| Compound | Symmetry | Case | Functional | Result |
|---|---|---|---|---|
| TaCo5 | Cmmm | - | r²SCAN | modulus of rigidity (G) 104 GPa; elastic modulus (E) 271 GPa; Poisson's ratio 0.30; ρ_calc 11.3 g cm⁻³; bulk modulus under hydrostatic loading 228 GPa; Ranganathan–Ostoja-Starzewski anisotropy index 1.3 |
| Rb2NaLuCl6 | Fm-3m | - | r2SCAN+rVV10 | calculated smallest direct gap 5.88 eV |
| β-Ca2SiO4 | - | Al_Si defect | r2SCAN with HSE06 band edges | ZPL energy for electron capture by the 0 charge state 5.19 eV; relaxation energy for electron capture in charge state 0 1.55 eV; average phonon energy ⟨ħω⟩ for electron trapping at a defect of charge 0 67 meV; lower bound on the Huang–Rhys factor S for electron capture in charge state 0 23.3; classical electron capture barrier ΔE_b (initial charge 0) 2.13 eV; E_em (radiative e⁻ capture, initial charge 0) 3.63 eV |
| AgGaTe2O8 | C2/m | on the lattice of AgInTe2O8 | MACE-MPA-0 (machine-learned potential) | lowest q = 0 optical phonon frequency ν_opt (minus sign if imaginary) 35.16 cm^-1 |
| Ca2NiAu | Amm2 | - | r²SCAN | average Ca Bader charge 1.34 e; average Ni Bader charge -1.10 e; average Au Bader charge -1.58 e |
| YAgCuIn | F-43m | - | PET-MAD-S 1.6 (machine-learned potential) | lowest q = 0 optical phonon frequency ν_opt (minus sign if imaginary) 94.86 cm^-1 |
| Zr3SnO8(001) | I-42m | outermost layer 2 O, subsurface ZrSn, from the bulk band edges | HSE06 | VBM depth below vacuum 8.5 eV |
| MnTa2S6 | P-1 | - | r2SCAN+rVV10 shifted to the HSE06 gap | n(0) 3.33; ion-clamped dielectric constant 11.1; refractive index at 589 nm 3.76; long-wavelength birefringence 0.995; Δn at 589 nm 1.693; energy at which direct absorption first reaches 1 per micrometre 0.82 eV |
| PtF4 | P2/c | - | r2SCAN+rVV10 | high-frequency edge of the phonon DOS 689 cm^-1; frequency of the highest longitudinal optical (LO) mode at the Γ point 689 cm^-1; mean phonon frequency 321 cm^-1; Debye temp. (from avg. phonon frequency) 617 K; maximum phonon gap width Δω_max 132 cm^-1; vibrational energy at 0 K 59.8 meV per atom |
| Ti2WNi | Fm-3m | Ti_Ni[0] defect, 32-atom cell, from the pure elements | r²SCAN | E_form 0.8 eV |
| Ba3SrMg | C2/m | - | r²SCAN | n(Ba 5p) per atom summed over filled states 6.0; band center ε_5p − E_F of occupied Ba states -14.56 eV |
| C15H20N2O3 | Cc | - | r2SCAN+rVV10 | formation energy relative to the convex hull 134 meV per atom; crystal binding energy relative to isolated atoms 4.76 eV per atom; ρ_calc 1.35 g cm⁻³ |